DFT results

* orthorhombic Ga9Mg2La3 (Immm): r2SCAN meta-GGA electron occupation of the 5d subshell per lanthanum atom 2.3, lanthanum 5d band centre (filled states only, Fermi level at zero) -2.38 eV, electron occupation of the 4f subshell per lanthanum atom 0.2, lanthanum 4f band centre (filled states only, Fermi level at zero) -1.63 eV, electron occupation of the 4s subshell per gallium atom 1.1, gallium 4s band centre (filled states only, Fermi level at zero) -6.56 eV
* orthorhombic NpLi2Se3 (Cmmm): r2SCAN meta-GGA electron occupation of the 6d subshell per neptunium atom 2.3, electron occupation of the 5f subshell per neptunium atom 4.0, mean energy of the filled neptunium 5f states measured from the valence band edge -1.07 eV, electron occupation of the 4p subshell per selenium atom 4.7, mean energy of the filled selenium 4p states measured from the valence band edge -2.08 eV
* monoclinic (H3O)2SiF6·2H2O (P21/c): r2SCAN+rVV10 electron occupation of the 2p subshell per fluorine atom 5.6, mean energy of the filled fluorine 2p states measured from the valence band edge -2.24 eV
* V2PdPt9 (P4/mmm): r2SCAN meta-GGA electron occupation of the 3d subshell per vanadium atom 3.7, vanadium 3d band centre (filled states only, Fermi level at zero) -2.34 eV, electron occupation of the 4d subshell per palladium atom 9.2, palladium 4d band centre (filled states only, Fermi level at zero) -2.66 eV, electron occupation of the 5d subshell per platinum atom 8.9, platinum 5d band centre (filled states only, Fermi level at zero) -3.74 eV
* tetragonal AlInHf2 (P4/mmm): r2SCAN meta-GGA electron occupation of the 5d subshell per hafnium atom 3.1, hafnium 5d band centre (filled states only, Fermi level at zero) -1.87 eV, electron occupation of the 5s subshell per indium atom 1.0, indium 5s band centre (filled states only, Fermi level at zero) -6.57 eV, electron occupation of the 5p subshell per indium atom 2.3, indium 5p band centre (filled states only, Fermi level at zero) -3.18 eV
* monoclinic V2LuCs3O8 (P21/m): r2SCAN meta-GGA electron occupation of the 3d subshell per vanadium atom 3.0, mean energy of the filled vanadium 3d states measured from the valence band edge -2.74 eV, electron occupation of the 2p subshell per oxygen atom 4.9, mean energy of the filled oxygen 2p states measured from the valence band edge -1.67 eV
* La2BeSiN (P21/m): r2SCAN meta-GGA electron occupation of the 5d subshell per lanthanum atom 1.8, lanthanum 5d band centre (filled states only, Fermi level at zero) -2.21 eV, electron occupation of the 4f subshell per lanthanum atom 0.2, lanthanum 4f band centre (filled states only, Fermi level at zero) -2.08 eV, electron occupation of the 3p subshell per silicon atom 3.0, silicon 3p band centre (filled states only, Fermi level at zero) -1.73 eV
* orthorhombic Al3PdCa4 (Pmm2): r2SCAN meta-GGA electron occupation of the 4d subshell per palladium atom 9.6, palladium 4d band centre (filled states only, Fermi level at zero) -3.23 eV, electron occupation of the 3p subshell per aluminum atom 2.9, aluminum 3p band centre (filled states only, Fermi level at zero) -1.67 eV
* orthorhombic Al2Ni2Ca3 (Pbcm): r2SCAN meta-GGA electron occupation of the 3d subshell per nickel atom 9.0, nickel 3d band centre (filled states only, Fermi level at zero) -1.57 eV, electron occupation of the 3p subshell per aluminum atom 3.0, aluminum 3p band centre (filled states only, Fermi level at zero) -1.78 eV
* monoclinic SnSc4O (C2/c): r2SCAN meta-GGA electron occupation of the 2p subshell per oxygen atom 4.9, oxygen 2p band centre (filled states only, Fermi level at zero) -6.44 eV
* orthorhombic FeLa3O6 (Cmc21): r2SCAN+U electron occupation of the 5d subshell per lanthanum atom 1.1, mean energy of the filled lanthanum 5d states measured from the valence band edge -2.22 eV, electron occupation of the 4f subshell per lanthanum atom 0.2, mean energy of the filled lanthanum 4f states measured from the valence band edge -1.33 eV, electron occupation of the 3d subshell per iron atom 5.7, mean energy of the filled iron 3d states measured from the valence band edge -4.84 eV
* monoclinic AlSeBr7 (Pc): r2SCAN+rVV10 electron occupation of the 3p subshell per aluminum atom 1.6, electron occupation of the 4p subshell per selenium atom 3.3, electron occupation of the 4p subshell per bromine atom 5.2, mean energy of the filled bromine 4p states measured from the valence band edge -1.41 eV
* orthorhombic In2IrSc8 (Immm): r2SCAN meta-GGA electron occupation of the 3d subshell per scandium atom 1.8, scandium 3d band centre (filled states only, Fermi level at zero) -1.51 eV, electron occupation of the 5d subshell per iridium atom 8.0, iridium 5d band centre (filled states only, Fermi level at zero) -3.37 eV, electron occupation of the 5s subshell per indium atom 1.2, indium 5s band centre (filled states only, Fermi level at zero) -6.08 eV
* monoclinic AgAsOF4 (P21/c): r2SCAN meta-GGA electron occupation of the 2p subshell per oxygen atom 4.9, mean energy of the filled oxygen 2p states measured from the valence band edge -3.79 eV, electron occupation of the 2p subshell per fluorine atom 5.6, mean energy of the filled fluorine 2p states measured from the valence band edge -4.59 eV
* Y2Pd5Cu5 (Pmmm): r2SCAN meta-GGA electron occupation of the 4d subshell per yttrium atom 1.9, yttrium 4d band centre (filled states only, Fermi level at zero) -2.86 eV, electron occupation of the 4d subshell per palladium atom 9.4, palladium 4d band centre (filled states only, Fermi level at zero) -3.08 eV, electron occupation of the 3d subshell per copper atom 9.7, copper 3d band centre (filled states only, Fermi level at zero) -2.87 eV
* orthorhombic AuPtY2 (Pmc21): r2SCAN meta-GGA electron occupation of the 4d subshell per yttrium atom 2.0, yttrium 4d band centre (filled states only, Fermi level at zero) -2.57 eV, electron occupation of the 5d subshell per platinum atom 9.0, platinum 5d band centre (filled states only, Fermi level at zero) -3.34 eV, electron occupation of the 5d subshell per gold atom 9.5, gold 5d band centre (filled states only, Fermi level at zero) -5.40 eV